Computed values

AgLi2PSe2S2 (Fmm2) was studied in r²SCAN+D4, where its static permittivity equals 8.1.
Within DFT (r2SCAN), Y2SeH4 (R-3m) is found to have a static permittivity of 16.4.
Within DFT (r2SCAN), HgMgSi2As4 (I-4) is found to have a static permittivity of 14.9.
Li2SrBr4 (C2/m) was studied in DFT-PBEsol, where its static permittivity equals 6.1.
MoFeLaCaO6 (P21) was studied in r²SCAN+U, with HSE06's ε∞, where its static permittivity equals 29.2.
Within DFT (r2SCAN), K3Cs5S2Se2 (Cm) (+2.4% strain along [100], no Poisson relaxation) is found to have a static permittivity of 7.0.
Within DFT (r2SCAN), CdLiRbO2 (C2/m) (+3% biaxial strain parallel to (001)) is found to have a static permittivity of 9.3.
Within PBEsol+U, inverse trirutile WCr2O6 is found to have a static permittivity of 17.8.
Within DFT (r2SCAN), MoAlLaO6 (P312) is found to have a static permittivity of 43.2.
Within DFT (r2SCAN), Zn3CaF8 (Cm) is found to have a static permittivity of 7.7.
C7H3N2NaO6 (P3121) was studied in r²SCAN and r²SCAN+rVV10, where its static permittivity equals 3.9.
Within r²SCAN and HSE06, defect chalcopyrite manganese thiogallate is found to have a static permittivity of 8.1.
Within PBEsol+U, TiSc3O6 (P-1) is found to have a static permittivity of 15.3.
VSc2ZnO6 (P1) was studied in r²SCAN+U and HSE06, where its static permittivity equals 21.7.
Within r²SCAN+U and HSE06, GaSnMoO6 (P42nm) is found to have a static permittivity of 26.5.
SrGe2B2O8 (Pnma) was studied in DFT (r2SCAN), where its static permittivity equals 7.5.
AgKF6 (R-3m) was studied in r²SCAN+D4, where its static permittivity equals 5.1.
zinc metagermanate (Amm2) (uniaxial strain ε = +0.8% along [010]) was studied in DFT (r2SCAN), where its static permittivity equals 6.5.
ZnCd3Te4 (I-42m) was studied in r²SCAN and r²SCAN+rVV10, where its static permittivity equals 10.5.
NbCu3Te2Se2 (Cmm2) was studied in r²SCAN and r²SCAN+rVV10, where its static permittivity equals 8.6.
InAgGeTe4 (I-4) was studied in DFT (r2SCAN) (remark: doubtful), where its static permittivity equals 11.8.
Within DFT-PBEsol, Sc2BeSiN4 (I-42m) is found to have a static permittivity of 14.8.
Mg4NF5 (C2/m) was studied in DFT (r2SCAN), where its static permittivity equals 11.7.
WPO4F (C2/c) was studied in r²SCAN+U and HSE06, where its static permittivity equals 7.5.